| compound | space group | case | theory | calculated bandgap energy [eV] |
|---|---|---|---|---|
| rhombohedral Cr3Mo3Si2 | #155 | superlattice, 1/1 stacking | mBEEF | 0.00 |